First-principles data

| crystal | symmetry | case | method | remark | result |
|---|---|---|---|---|---|
| Pb$_{3}$Zr$_{2}$TiO$_{9}$ | Cm | - | r²SCAN | - | E above hull 27 meV/atom; energy of cohesion 5.99 eV/atom; crystal density 7.86 g/cm3; formation energy per atom including spin-orbit coupling -2.587 eV/atom |
| α-Ti$_{2}$Be$_{17}$ | - | - | r²SCAN | - | formation enthalpy -0.21 eV/atom |
| MgAu6Ge | P4/mmm | - | r²SCAN | - | CIE 1976 lightness 85; a* value 1; b* coordinate in CIELAB colour space 10; metric chroma C*$_{ab}$ 10 |
| Ca$_{2}$ZnBiAs | P2$_{1}$/m | - | r2SCAN+rVV10 | - | avg. on-site spring constant k of Ca 61 N/m; avg. on-site spring constant k of Zn 93 N/m; avg. on-site spring constant k of Bi 81 N/m; avg. on-site spring constant k of As 124 N/m |
| Ca5Sn2As6 | Pbam | Ca migration by the interstitial mechanism, charge: 2, path: the easiest | HSE06 on a learned potential's paths | - | activation energy for migration 0.75 eV |
| pseudowollastonite-type BaGeO3 | C2/c | at 600 K | r²SCAN | - | frequency at which the normalised accumulated lattice thermal conductivity reaches 50% 41 cm-1; frequency at which the normalised accumulated lattice thermal conductivity reaches 90% 119 cm-1 |
| TlGaTe$_{2}$ (thallium gallium telluride) | I4/mcm | (110) surface | r²SCAN | - | surface ionisation energy 4.60 eV |
| CuNi$_{5}$Zn$_{2}$ | I4/mmm | - | r2SCAN+rVV10 | doubtful: it includes the strain energy of another functional's geometry | formation enthalpy -0.09 eV/atom |
| KBi(NO$_{3}$)Cl$_{3}$ | P2$_{1}$/c | - | r²SCAN | - | E above hull 0.0 meV/atom; energy of cohesion 3.39 eV/atom; crystal density 3.72 g/cm3; formation energy per atom including spin-orbit coupling -1.076 eV/atom |
| PtSnO4 | I41md | - | r²SCAN | - | crystal density 9.10 g/cm3; energy above the convex hull of competing phases 18 meV/atom; energy of cohesion 4.61 eV/atom |
| NaPt$_{2}$Se$_{3}$ | P6$_{3}$mc | - | r2SCAN shifted to the HSE06 gap | - | refractive index at 589 nm (E ⊥ c) 4.28; refractive index n$_{c}$ at 589 nm 2.63 |
| InGaN2 | I-42d | C on N's site, in equilibrium with the phases into which the crystal would decompose | r2SCAN with HSE06 band edges | - | defect formation energy of the +3 charge state for E$_{F}$ at the valence band edge 2.69 eV; defect formation energy of the +2 charge state for E$_{F}$ at the valence band edge 3.25 eV; defect formation energy of the +1 charge state for E$_{F}$ at the valence band edge 3.29 eV; defect formation energy of the 0 charge state for E$_{F}$ at the valence band edge 3.22 eV; defect formation energy of the -1 charge state for E$_{F}$ at the valence band edge 4.20 eV |